First-principles data

Q: What does PET-OMat-S (machine-learned potential) give for tetragonal Ta₃Ru₂Al (No. 123) (remark: without LO-TO splitting)?
A: The highest zone-center phonon frequency is 285 cm-1.